First-principles data

Fe6 Ga1 Sb3 (P4/mmm)
functional: DFT-r2SCAN
unit cell volume: 334.0 Å³
number of atoms in the cell: 20

rock-salt LaAs (Fm-3m)
functional: DFT-PBE
unit cell volume: 237.8 Å³
number of atoms in the cell: 8

BaCo2O4 (Ima2)
functional: PBE+U
unit cell volume: 437.9 Å³
number of formula units Z: 4

HfRu2NiSi4 (Pm)
functional: DFT-r2SCAN
unit cell volume (Z = 1): 114.7 Å³
volume per atom: 14.34 Å³